First-principles data

* intermetallic LaYCd6 (P4/mmm), periodic 3/3 multilayer: PBEsol crystallographic density Dx 8.164 g/cm³, average nearest-neighbour interatomic distance 3.084 angstrom, lattice parameter a 5.055 angstrom, lattice constant c 21.54 angstrom, mean separation ⟨d⟩ between yttrium and its 8 closest neighbors 3.064 angstrom, mean separation ⟨d⟩ between lanthanum and its 8 closest neighbors 3.137 angstrom
* SrW5Si3 (strontium tungsten silicide) (Pmm2): r2SCAN crystallographic density Dx 11.28 g/cm³, decomposition energy (negative if stable) 55 meV atom⁻¹, crystal binding energy relative to isolated atoms 6.35 eV per atom, N(EF) 0.31 per eV per atom
* NbB (niobium boride) (I4_1/amd): r2SCAN crystallographic density Dx 7.54 g/cm³, decomposition energy (negative if stable) 22 meV atom⁻¹, crystal binding energy relative to isolated atoms 7.14 eV per atom, N(EF) 0.27 per eV per atom [observed: NbB (Cmcm): density 7.5 g/cm³]
* intermetallic Li3Au28Zn18In7 (R3): r2SCAN crystallographic density Dx 13.18 g/cm³, decomposition energy (negative if stable) 38 meV atom⁻¹, crystal binding energy relative to isolated atoms 2.82 eV per atom, N(EF) 0.20 per eV per atom